DFT results

CsK2Br3 (Immm), at 6 GPa by r2SCAN meta-GGA -> lowest optical phonon at the zone centre (negative if imaginary) 21.70 cm⁻¹, mean electronic relative permittivity 2.794, long-wavelength refractive index (mean over directions) 1.671